{"formula": "YK2O6I", "sg": "Fm-3m", "xc": "vdW-DF-cx", "cell volume V (40 atoms) [Å³]": 572.7}